DFT-r2SCAN run on monoclinic NaFe2Pd6 (C2/m, monoclinic) finished: E_form = -0.09 eV/atom
PET-OMat-S (machine-learned potential) run on trigonal InAsAlP3 (P3m1, trigonal) finished: E_form = -0.13 eV/atom
r2SCAN+rVV10 run on Rb2HfSe3 (C2/m) finished: magnetization M = 0.00 μB per atom
DFT-PBEsol run on TaNb2N3 (P-62m), on the lattice of TaW2N3 finished: average nearest-neighbor distance = 2.184 Å, average of the 6 shortest interatomic distances from the Nb site = 2.198 Å
DFT-r2SCAN run on TaOsAs (Pnma) finished: theoretical Eg = 0.00 eV
r2SCAN+U run on trigonal K3NaNi2O8 (P-3m1, trigonal) finished: volume per atom = 15.3 Å³/atom
DFT-PBEsol run on rhombohedral NaNCO (R3m, rhombohedral), +1% biaxial strain in the (0001) plane finished: direction-averaged hole mass mh (harmonic mean) = 2.488 mₑ, strain energy per atom = 0.141 meV/atom, mean biaxial stress (tension positive) = 0.372 GPa
DFT-HSE06 run on orthorhombic LiScZrO4 (Pmc21, orthorhombic) finished: theoretical direct gap Eg^dir = 5.63 eV
DFT-r2SCAN run on Nb(BF4)F4 (Pmmn) finished: magnetization M = 0.00 μB per atom
DFT-r2SCAN run on Fe3Co3Ge2 (P-4m2) finished: largest atom-resolved magnetic moment = 2.94 Bohr magnetons, saturation magnetic polarisation Js = 1.43 T, absolute spin polarisation at the Fermi level = 30 %, E(lowest non-FM order) − E(FM) = 217 meV per magnetic atom
DFT-r2SCAN run on orthorhombic HfBe (Cmcm, orthorhombic) (remark: the magnetic order is undecided) finished: magnetization M = 0.15 μB per atom
DFT-PBEsol run on defect chalcopyrite CdIn2Se4 (I-4) finished: minimum optical phonon frequency ω_min at the Γ point (imaginary modes negative) = 57.02 cm^-1, κl,avg (300 K) = 3.383 W/m-K, lattice thermal conductivity κ⊥ (normal to c) at room temperature = 3.091 W/m-K, phonon thermal conductivity along the c-axis at room temperature = 3.965 W/m-K, average κL at room temperature (isotopically pure) = 3.432 W/m-K